rhombohedral Al3 Ga1 O6 (R-3) / r²SCAN / cell volume (hexagonal axes) 526.8 Å³ / number of atoms in the cell 60
Cs2TeBrClF4 (P-1) / r²SCAN / cell volume 506.2 Å³ / number of formula units Z 2 / volume per atom 28.12 Å³